Calculated properties

- SrCaS2 [P4/nmm]: r2SCAN+rVV10 1D u_rms(Sr) at 0 K 0.041 Å, 1D u_rms(Ca) at 0 K 0.052 Å, 1D u_rms(S) at 0 K 0.053 Å
- YPaSe4 [C2/m]: r2SCAN+rVV10 1D u_rms(Y) at 0 K 0.044 Å, 1D u_rms(Pa) at 0 K 0.032 Å, 1D u_rms(Se) at 0 K 0.044 Å
- MnHfBr6 [P-31c]: r2SCAN+U+rVV10 1D u_rms(Mn) at 0 K 0.055 Å, 1D u_rms(Hf) at 0 K 0.038 Å, 1D u_rms(Br) at 0 K 0.051 Å
- Pr2O2Se [P-3m1]: r2SCAN 1D u_rms(Pr) at 0 K 0.032 Å, 1D u_rms(O) at 0 K 0.056 Å, 1D u_rms(Se) at 0 K 0.040 Å
- Ca3Mn2O7 [Cmc21]: r2SCAN+U 1D u_rms(Ca) at 0 K 0.048 Å, 1D u_rms(Mn) at 0 K 0.034 Å, 1D u_rms(O) at 0 K 0.056 Å
- BiCuSnS4 [Imma]: r2SCAN 1D u_rms(Bi) at 0 K 0.037 Å, 1D u_rms(Cu) at 0 K 0.056 Å, 1D u_rms(Sn) at 0 K 0.040 Å, 1D u_rms(S) at 0 K 0.053 Å
- Pd3Cu [Pm-3m]: r2SCAN 1D u_rms(Pd) at 0 K 0.036 Å, 1D u_rms(Cu) at 0 K 0.044 Å
- Cs2Li3GaO4 [Ibam]: r2SCAN 1D u_rms(Cs) at 0 K 0.047 Å, 1D u_rms(Li) at 0 K 0.081 Å, 1D u_rms(Ga) at 0 K 0.039 Å, 1D u_rms(O) at 0 K 0.062 Å
- Ba3Fe2SnO9 [P-3m1]: r2SCAN+U 1D u_rms(Ba) at 0 K 0.033 Å, 1D u_rms(Fe) at 0 K 0.038 Å, 1D u_rms(Sn) at 0 K 0.029 Å, 1D u_rms(O) at 0 K 0.063 Å
- LaNiB3O7 [Cmme]: r2SCAN+U 1D u_rms(La) at 0 K 0.032 Å, 1D u_rms(Ni) at 0 K 0.037 Å, 1D u_rms(B) at 0 K 0.048 Å, 1D u_rms(O) at 0 K 0.049 Å
- Ca2RhHfO6 [P21/c]: r2SCAN 1D u_rms(Ca) at 0 K 0.049 Å, 1D u_rms(Rh) at 0 K 0.028 Å, 1D u_rms(Hf) at 0 K 0.027 Å, 1D u_rms(O) at 0 K 0.057 Å
- La2ZrO5 [Pnma]: r2SCAN 1D u_rms(La) at 0 K 0.036 Å, 1D u_rms(Zr) at 0 K 0.033 Å, 1D u_rms(O) at 0 K 0.060 Å